First-principles data

We ran r²SCAN with HSE06 band edges on Sb replacing Ge (Sb_Ge) in argutite (germania) (in the growth that favours it most) (remark: further charges may be stable) and found that its E_f(q = +1, EF = E_VBM) is -1.99 eV and its E_f(q = 0, EF = E_VBM) is 1.73 eV.
When Li replacing Ca (Li_Ca) in huntite (CaMg3(CO3)4) (in the growth that favours it most) is calculated with r²SCAN with HSE06 band edges (remark: further charges may be stable), the E_f(q = 0, EF = E_VBM) is 1.19 eV and the E_f(q = -1, EF = E_VBM) is 2.96 eV.
When C replacing Sb (C_Sb) in Ga2SbP [No. 122] (in the growth that favours it most) is calculated with r²SCAN with HSE06 band edges, the E_f(q = 0, EF = E_VBM) is 2.69 eV and the E_f(q = -1, EF = E_VBM) is 2.72 eV.
We ran r²SCAN with HSE06 band edges on Se on the Zn site (Se_Zn) in CdZn4Se5 [No. 119] (site 4e at 0 0 0.2, in the growth that favours it most) (remark: further charges may be stable) and found that its E_f(q = +2, EF = E_VBM) is 0.88 eV, its E_f(q = +1, EF = E_VBM) is 1.09 eV, its E_f(q = 0, EF = E_VBM) is 1.70 eV, its E_f(q = -1, EF = E_VBM) is 3.51 eV and its E_f(q = -2, EF = E_VBM) is 5.33 eV.
We ran r²SCAN with HSE06 band edges on Sn on the Mg site (Sn_Mg) in Mg6SnO8 [No. 225] (in the growth that favours it most) (remark: further charges may be stable; The perfect crystal gains by a distortion that a defect or a carrier set off in another calculation, so it is probably unstable at 0 K, and these numbers are for the undistorted form) and found that its E_f(q = +2, EF = E_VBM) is -4.70 eV and its E_f(q = 0, EF = E_VBM) is 3.26 eV.
When B replacing C (B_C) in Cs2PtC2 [No. 164] (in the growth that favours it most) is calculated with r²SCAN with HSE06 band edges (remark: further charges may be stable), the E_f(q = 0, EF = E_VBM) is 1.50 eV and the E_f(q = -1, EF = E_VBM) is 2.52 eV.
When a Ca vacancy (V_Ca) in Ca2GeSiN4 [No. 82] (site 2c at 0 0.5 0.25, in equilibrium with the phases into which the crystal would decompose) is calculated with r²SCAN with HSE06 band edges, the E_f(q = -1, EF = E_VBM) is 4.62 eV and the E_f(q = -2, EF = E_VBM) is 5.67 eV.
We ran r²SCAN with HSE06 band edges on Ca on Tb's site in Tb2S3 [Pnma] (site 4c at 0.19 0.25 0.5, in the growth that favours it most) (remark: further charges may be stable) and found that its E_f(q = +1, EF = E_VBM) is 0.79 eV and its E_f(q = -1, EF = E_VBM) is 1.27 eV.
We ran r²SCAN with HSE06 band edges on S on Se's site in Zn5SeS4 [I-4m2] (in the growth that favours it most) and found that its E_f(q = 0, EF = E_VBM) is -0.07 eV.
We ran r²SCAN with HSE06 band edges on Na vacancy in Na3As [P63/mmc] (site 4f at 1/3 2/3 0.58, in the growth that favours it most) (remark: further charges may be stable) and found that its E_f(q = 0, EF = E_VBM) is 0.90 eV and its E_f(q = -1, EF = E_VBM) is 1.08 eV.
When a H interstitial defect (H_i) in Cs2Ni3S4 [No. 194] (in the growth that favours it most) is calculated with r²SCAN+rVV10 with HSE06 band edges, the E_f(q = 0, EF = E_VBM) is 1.59 eV and the E_f(q = -1, EF = E_VBM) is 3.61 eV.
When Ni replacing Zn (Ni_Zn) in CuZn2AlS4 [No. 121] (in the growth that favours it most) is calculated with r²SCAN with HSE06 band edges, the E_f(q = +2, EF = E_VBM) is 0.33 eV, the E_f(q = +1, EF = E_VBM) is -0.24 eV, the E_f(q = 0, EF = E_VBM) is 0.28 eV, the E_f(q = -1, EF = E_VBM) is 2.20 eV and the E_f(q = -2, EF = E_VBM) is 5.53 eV.
We ran r²SCAN with HSE06 band edges on Fe replacing Cd (Fe_Cd) in BiCdS2Br [No. 12] (site 2a at 0 0 0, in the growth that favours it most) and found that its E_f(q = +4, EF = E_VBM) is -2.15 eV, its E_f(q = +3, EF = E_VBM) is -1.49 eV, its E_f(q = +2, EF = E_VBM) is -1.10 eV, its E_f(q = +1, EF = E_VBM) is -0.79 eV, its E_f(q = 0, EF = E_VBM) is 0.38 eV and its E_f(q = -1, EF = E_VBM) is 2.84 eV.
We ran r²SCAN+rVV10 with HSE06 band edges on a native Cu interstitial (Cu_i) in chalcopyrite copper gallium telluride [No. 122] (in the growth that favours it most) and found that its E_f(q = +1, EF = E_VBM) is 0.83 eV, its E_f(q = 0, EF = E_VBM) is 2.05 eV, its E_f(q = -1, EF = E_VBM) is 3.28 eV and its E_f(q = -3, EF = E_VBM) is 6.86 eV.
When a native O interstitial (O_i) in BaSr4Au2O8 [No. 139] (in the growth that favours it most) is calculated with r²SCAN with HSE06 band edges, the E_f(q = 0, EF = E_VBM) is 2.29 eV, the E_f(q = -1, EF = E_VBM) is 2.73 eV and the E_f(q = -2, EF = E_VBM) is 4.44 eV.
We ran r²SCAN with HSE06 band edges on In replacing Cd (In_Cd) in HgCdO2 [No. 166] (in equilibrium with the phases into which the crystal would decompose) and found that its E_f(q = +1, EF = E_VBM) is -1.50 eV and its E_f(q = 0, EF = E_VBM) is 0.36 eV.
When interstitial O in Mg3Nb2O8 [Cmce] (in the growth that favours it most) is calculated with r²SCAN with HSE06 band edges, the E_f(q = +2, EF = E_VBM) is -0.59 eV, the E_f(q = +1, EF = E_VBM) is 0.27 eV, the E_f(q = 0, EF = E_VBM) is 2.56 eV, the E_f(q = -1, EF = E_VBM) is 5.59 eV and the E_f(q = -2, EF = E_VBM) is 8.79 eV.
When interstitial H in BaRh2Si9 [C2/c] (in the growth that favours it most) is calculated with r²SCAN with HSE06 band edges, the E_f(q = +1, EF = E_VBM) is 0.90 eV and the E_f(q = 0, EF = E_VBM) is 1.24 eV.
We ran r²SCAN+rVV10 with HSE06 band edges on F replacing S (F_S) in Ba3Sb2S7 [No. 15] (site 8f at 0.25 0.1 0.63, in the growth that favours it most) (remark: further charges may be stable) and found that its E_f(q = +1, EF = E_VBM) is 0.01 eV and its E_f(q = -1, EF = E_VBM) is 2.50 eV.
When P replacing Si (P_Si) in barylite-1O (BaBe2Si2O7) (in the growth that favours it most) is calculated with r²SCAN with HSE06 band edges (remark: further charges may be stable), the E_f(q = +1, EF = E_VBM) is -3.65 eV, the E_f(q = 0, EF = E_VBM) is 3.05 eV and the E_f(q = -1, EF = E_VBM) is 8.17 eV.
When a native S interstitial (S_i) in SrB2S4 [No. 14] (in the growth that favours it most) is calculated with r²SCAN with HSE06 band edges (remark: further charges may be stable), the E_f(q = +2, EF = E_VBM) is 0.67 eV, the E_f(q = +1, EF = E_VBM) is 0.78 eV, the E_f(q = 0, EF = E_VBM) is 0.78 eV, the E_f(q = -1, EF = E_VBM) is 4.06 eV and the E_f(q = -2, EF = E_VBM) is 6.76 eV.
When Mg vacancy in SrMg2As2 [P-3m1] (in the growth that favours it most) is calculated with r²SCAN+rVV10 with HSE06 band edges, the E_f(q = -1, EF = E_VBM) is 2.68 eV and the E_f(q = -2, EF = E_VBM) is 3.22 eV.
When a native Ga interstitial (Ga_i) in Ca3Ga2N4 [No. 15] (in the growth that favours it most) is calculated with r²SCAN with HSE06 band edges, the E_f(q = -3, EF = E_VBM) is 12.88 eV.
We ran r²SCAN with HSE06 band edges on a N vacancy (V_N) in Ca4MgSi2N6 [No. 70] (site 16f at 0.12 0.49 0.12, in the growth that favours it most) and found that its E_f(q = +3, EF = E_VBM) is -1.99 eV, its E_f(q = +2, EF = E_VBM) is -1.69 eV, its E_f(q = +1, EF = E_VBM) is -1.02 eV, its E_f(q = 0, EF = E_VBM) is 1.64 eV and its E_f(q = -1, EF = E_VBM) is 5.08 eV.
When V on Sn's site in Mg2SnSiAs4 [I-4] (in the growth that favours it most) is calculated with r²SCAN+rVV10 with HSE06 band edges, the E_f(q = +1, EF = E_VBM) is 1.41 eV, the E_f(q = 0, EF = E_VBM) is 1.56 eV, the E_f(q = -1, EF = E_VBM) is 2.40 eV and the E_f(q = -2, EF = E_VBM) is 4.60 eV.
We ran r²SCAN+rVV10 with HSE06 band edges on Li replacing Cd (Li_Cd) in HgCd2Se2S [No. 36] (in the growth that favours it most) and found that its E_f(q = +1, EF = E_VBM) is 1.46 eV, its E_f(q = 0, EF = E_VBM) is 1.02 eV and its E_f(q = -1, EF = E_VBM) is 1.06 eV.
When an O vacancy (V_O) in AgTeO3 [No. 11] (site 4f at 0.26 0.06 0.72, in equilibrium with the phases into which the crystal would decompose) is calculated with r²SCAN with HSE06 band edges, the E_f(q = 0, EF = E_VBM) is 1.10 eV, the E_f(q = -1, EF = E_VBM) is 3.36 eV and the E_f(q = -2, EF = E_VBM) is 4.62 eV.
We ran r²SCAN with HSE06 band edges on Y replacing Ba (Y_Ba) in Ba3AlF9 [No. 62] (site 4c at 0.17 0.25 0.54, in the growth that favours it most) (remark: further charges may be stable) and found that its E_f(q = +1, EF = E_VBM) is -5.63 eV, its E_f(q = 0, EF = E_VBM) is 2.41 eV, its E_f(q = -1, EF = E_VBM) is 10.44 eV, its E_f(q = -2, EF = E_VBM) is 18.81 eV and its E_f(q = -3, EF = E_VBM) is 27.51 eV.
When Ti replacing Ta (Ti_Ta) in Sr2CoTaO6 [No. 225] (in the growth that favours it most) is calculated with r²SCAN with HSE06 band edges (remark: further charges may be stable), the E_f(q = 0, EF = E_VBM) is 1.65 eV and the E_f(q = -1, EF = E_VBM) is 2.23 eV.
When Cl replacing O (Cl_O) in Ruddlesden-Popper strontium orthotitanate [No. 139] (site 4e at 0 0 0.16, in the growth that favours it most) is calculated with r²SCAN with HSE06 band edges (remark: further charges may be stable), the E_f(q = +1, EF = E_VBM) is -2.43 eV.
When interstitial F in AlF3 [P4/nmm] (in the growth that favours it most) is calculated with r²SCAN with HSE06 band edges, the E_f(q = +1, EF = E_VBM) is 1.02 eV, the E_f(q = 0, EF = E_VBM) is 2.40 eV and the E_f(q = -1, EF = E_VBM) is 6.19 eV.
We ran r²SCAN with HSE06 band edges on O replacing S (O_S) in SrS3 (strontium trisulfide) [No. 113] (site 4e at 0.18 0.68 0.47, in the growth that favours it most) (remark: further charges may be stable) and found that its E_f(q = +2, EF = E_VBM) is 1.06 eV, its E_f(q = +1, EF = E_VBM) is 0.64 eV and its E_f(q = 0, EF = E_VBM) is 1.33 eV.